Q: What does r²SCAN give for La2Au4GaGe3 (P-4m2)?
A: The 4p-projected local density of states at the Fermi level per eV per germanium atom is 0.35.

Q: What does r²SCAN give for Mg₂Ga₂Al₃ (C2/m)?
A: The 4s-projected local density of states at the Fermi level per eV per gallium atom is 0.042, the 4p-projected local density of states at the Fermi level per eV per gallium atom is 0.27 and the 3p-projected local density of states at the Fermi level per eV per aluminum atom is 0.25.

Q: What does r²SCAN+rVV10 give for CePaTe₄ (Imm2)?
A: The 5d-projected local density of states at the Fermi level per eV per cerium atom is 0.14, the 4f-projected local density of states at the Fermi level per eV per cerium atom is 0.11, the 6d-projected local density of states at the Fermi level per eV per protactinium atom is 0.12, the 5f-projected local density of states at the Fermi level per eV per protactinium atom is 0.77, the 5s-projected local density of states at the Fermi level per eV per tellurium atom is 0.004 and the 5p-projected local density of states at the Fermi level per eV per tellurium atom is 0.066.

Q: What does r²SCAN give for Pt₄In (I4/m)?
A: The 5d-projected local density of states at the Fermi level per eV per platinum atom is 0.98, the 5s-projected local density of states at the Fermi level per eV per indium atom is 0.024 and the 5p-projected local density of states at the Fermi level per eV per indium atom is 0.21.

Task: estimate the r²SCAN result for La₃Pt₄Au₂ (C2/m).
Answer: 5d-projected local density of states at the Fermi level per eV per lanthanum atom 0.54, 4f-projected local density of states at the Fermi level per eV per lanthanum atom 0.056, 5d-projected local density of states at the Fermi level per eV per platinum atom 0.21 and 5d-projected local density of states at the Fermi level per eV per gold atom 0.088

Q: What does r²SCAN+U give for HoCu₃Mn₄O₁₂ (Im-3)?
A: The 5d-projected local density of states at the Fermi level per eV per holmium atom is 0.005, the 3d-projected local density of states at the Fermi level per eV per copper atom is 0.051, the 3d-projected local density of states at the Fermi level per eV per manganese atom is 0.39 and the 2p-projected local density of states at the Fermi level per eV per oxygen atom is 0.074.

Task: estimate the r²SCAN result for Y2RuRhZn (Imm2).
Answer: 4d-projected local density of states at the Fermi level per eV per yttrium atom 0.44, 4d-projected local density of states at the Fermi level per eV per ruthenium atom 0.63, 4d-projected local density of states at the Fermi level per eV per rhodium atom 0.33 and 3d-projected local density of states at the Fermi level per eV per zinc atom 0.017

Q: What does r²SCAN give for Ca₂LaIr₂ (Immm)?
A: The 3d-projected local density of states at the Fermi level per eV per calcium atom is 0.23, the 5d-projected local density of states at the Fermi level per eV per lanthanum atom is 0.58, the 4f-projected local density of states at the Fermi level per eV per lanthanum atom is 0.078 and the 5d-projected local density of states at the Fermi level per eV per iridium atom is 0.26.

Task: estimate the r²SCAN result for TiCuIn (P6₃/mmc).
Answer: 3d-projected local density of states at the Fermi level per eV per titanium atom 1.51, 3d-projected local density of states at the Fermi level per eV per copper atom 0.16, 5s-projected local density of states at the Fermi level per eV per indium atom 0.014 and 5p-projected local density of states at the Fermi level per eV per indium atom 0.28

Task: estimate the r²SCAN result for MoPd₅Zn₄ (P4/mmm).
Answer: 4d-projected local density of states at the Fermi level per eV per molybdenum atom 0.98, 4d-projected local density of states at the Fermi level per eV per palladium atom 0.16 and 3d-projected local density of states at the Fermi level per eV per zinc atom 0.007

Task: estimate the r²SCAN result for W₂N (P6₃/mmc).
Answer: 5d-projected local density of states at the Fermi level per eV per tungsten atom 0.74 and 2p-projected local density of states at the Fermi level per eV per nitrogen atom 0.066

Task: estimate the r²SCAN result for Rh₆Sn₄B (P6₃/mmc).
Answer: 4d-projected local density of states at the Fermi level per eV per rhodium atom 0.22, 5s-projected local density of states at the Fermi level per eV per tin atom 0.023, 5p-projected local density of states at the Fermi level per eV per tin atom 0.18 and 2p-projected local density of states at the Fermi level per eV per boron atom 0.11

Task: estimate the r²SCAN result for ScHfPdPt (F-43m).
Answer: 3d-projected local density of states at the Fermi level per eV per scandium atom 0.79, 5d-projected local density of states at the Fermi level per eV per hafnium atom 1.02, 4d-projected local density of states at the Fermi level per eV per palladium atom 0.26 and 5d-projected local density of states at the Fermi level per eV per platinum atom 0.29

Q: What does r²SCAN+U+rVV10 give for NiPt₂F₁₁ (Ibam)?
A: The 3d-projected local density of states at the Fermi level per eV per nickel atom is 0.047, the 5d-projected local density of states at the Fermi level per eV per platinum atom is 2.01 and the 2p-projected local density of states at the Fermi level per eV per fluorine atom is 0.43.

Task: estimate the r²SCAN result for TaCrSi (Pnma).
Answer: 5d-projected local density of states at the Fermi level per eV per tantalum atom 0.27, 3d-projected local density of states at the Fermi level per eV per chromium atom 0.32 and 3p-projected local density of states at the Fermi level per eV per silicon atom 0.044

Task: estimate the r²SCAN+rVV10 result for CrTeS4 (P2/m).
Answer: 3d-projected local density of states at the Fermi level per eV per chromium atom 0.097, 5s-projected local density of states at the Fermi level per eV per tellurium atom 0.046, 5p-projected local density of states at the Fermi level per eV per tellurium atom 0.006 and 3p-projected local density of states at the Fermi level per eV per sulfur atom 0.071

Task: estimate the r²SCAN result for NbWB (Cmcm).
Answer: 4d-projected local density of states at the Fermi level per eV per niobium atom 0.41, 5d-projected local density of states at the Fermi level per eV per tungsten atom 0.39 and 2p-projected local density of states at the Fermi level per eV per boron atom 0.061

Task: estimate the r²SCAN result for La₂IrAuGa (P2₁/m).
Answer: 5d-projected local density of states at the Fermi level per eV per lanthanum atom 0.94, 4f-projected local density of states at the Fermi level per eV per lanthanum atom 0.11, 5d-projected local density of states at the Fermi level per eV per iridium atom 0.36, 5d-projected local density of states at the Fermi level per eV per gold atom 0.083, 4s-projected local density of states at the Fermi level per eV per gallium atom 0.053 and 4p-projected local density of states at the Fermi level per eV per gallium atom 0.81

Task: estimate the r²SCAN+rVV10 result for Ac₄B₄Br₅ (C2/m).
Answer: 6d-projected local density of states at the Fermi level per eV per actinium atom 0.057, 5f-projected local density of states at the Fermi level per eV per actinium atom 0.013, 2p-projected local density of states at the Fermi level per eV per boron atom 0.039 and 4p-projected local density of states at the Fermi level per eV per bromine atom 0.002

Task: estimate the r²SCAN result for LaTi₂Al₂₀ (Fd-3m).
Answer: 5d-projected local density of states at the Fermi level per eV per lanthanum atom 0.32, 4f-projected local density of states at the Fermi level per eV per lanthanum atom 0.22, 3d-projected local density of states at the Fermi level per eV per titanium atom 0.54 and 3p-projected local density of states at the Fermi level per eV per aluminum atom 0.19

Task: estimate the r²SCAN result for CaFe2PN (Cmcm).
Answer: 3d-projected local density of states at the Fermi level per eV per calcium atom 0.023, 3d-projected local density of states at the Fermi level per eV per iron atom 0.19, 3p-projected local density of states at the Fermi level per eV per phosphorus atom 0.022 and 2p-projected local density of states at the Fermi level per eV per nitrogen atom 0.055

Task: estimate the r²SCAN result for Y₂CoIr₄P₃ (P-4m2).
Answer: 4d-projected local density of states at the Fermi level per eV per yttrium atom 0.29, 3d-projected local density of states at the Fermi level per eV per cobalt atom 1.60, 5d-projected local density of states at the Fermi level per eV per iridium atom 0.24 and 3p-projected local density of states at the Fermi level per eV per phosphorus atom 0.14

Q: What does r²SCAN give for U₂FeAl₂₀ (I-42m)?
A: The 6d-projected local density of states at the Fermi level per eV per uranium atom is 0.41, the 5f-projected local density of states at the Fermi level per eV per uranium atom is 1.60, the 3d-projected local density of states at the Fermi level per eV per iron atom is 0.77 and the 3p-projected local density of states at the Fermi level per eV per aluminum atom is 0.20.

Task: estimate the r²SCAN result for Ru₂Pt (I4/mmm).
Answer: 4d-projected local density of states at the Fermi level per eV per ruthenium atom 0.91 and 5d-projected local density of states at the Fermi level per eV per platinum atom 0.44

Task: estimate the r²SCAN result for LaNbRu2 (P4/mmm).
Answer: 5d-projected local density of states at the Fermi level per eV per lanthanum atom 0.76, 4f-projected local density of states at the Fermi level per eV per lanthanum atom 0.15, 4d-projected local density of states at the Fermi level per eV per niobium atom 0.77 and 4d-projected local density of states at the Fermi level per eV per ruthenium atom 0.64

Q: What does r²SCAN+rVV10 give for BaSbF (P21/m)?
A: The 5d-projected local density of states at the Fermi level per eV per barium atom is 0.051, the 5s-projected local density of states at the Fermi level per eV per antimony atom is 0.019, the 5p-projected local density of states at the Fermi level per eV per antimony atom is 0.18 and the 2p-projected local density of states at the Fermi level per eV per fluorine atom is 0.004.

Q: What does r²SCAN+rVV10 give for CaBi2Sb (P4/mmm)?
A: The 3d-projected local density of states at the Fermi level per eV per calcium atom is 0.21, the 6s-projected local density of states at the Fermi level per eV per bismuth atom is 0.033, the 6p-projected local density of states at the Fermi level per eV per bismuth atom is 0.41, the 5s-projected local density of states at the Fermi level per eV per antimony atom is 0.041 and the 5p-projected local density of states at the Fermi level per eV per antimony atom is 0.44.

Q: What does r²SCAN give for Ca₂Zn₃InGa₄ (P-4m2)?
A: The 3d-projected local density of states at the Fermi level per eV per calcium atom is 0.27, the 3d-projected local density of states at the Fermi level per eV per zinc atom is 0.012, the 5s-projected local density of states at the Fermi level per eV per indium atom is 0.012, the 5p-projected local density of states at the Fermi level per eV per indium atom is 0.15, the 4s-projected local density of states at the Fermi level per eV per gallium atom is 0.032 and the 4p-projected local density of states at the Fermi level per eV per gallium atom is 0.39.

Task: estimate the r²SCAN result for CaAg₃Au (I4mm).
Answer: 3d-projected local density of states at the Fermi level per eV per calcium atom 0.39, 4d-projected local density of states at the Fermi level per eV per silver atom 0.047 and 5d-projected local density of states at the Fermi level per eV per gold atom 0.054

Task: estimate the r²SCAN result for La₄RhSi₃ (Pmm2).
Answer: 5d-projected local density of states at the Fermi level per eV per lanthanum atom 0.80, 4f-projected local density of states at the Fermi level per eV per lanthanum atom 0.10, 4d-projected local density of states at the Fermi level per eV per rhodium atom 0.43 and 3p-projected local density of states at the Fermi level per eV per silicon atom 0.36

Q: What does r²SCAN give for ZrTiGa2 (P4/mmm)?
A: The 4d-projected local density of states at the Fermi level per eV per zirconium atom is 0.68, the 3d-projected local density of states at the Fermi level per eV per titanium atom is 0.87, the 4s-projected local density of states at the Fermi level per eV per gallium atom is 0.027 and the 4p-projected local density of states at the Fermi level per eV per gallium atom is 0.16.

Task: estimate the r²SCAN result for ZrTiRh (Imma).
Answer: 4d-projected local density of states at the Fermi level per eV per zirconium atom 0.77, 3d-projected local density of states at the Fermi level per eV per titanium atom 0.93 and 4d-projected local density of states at the Fermi level per eV per rhodium atom 0.21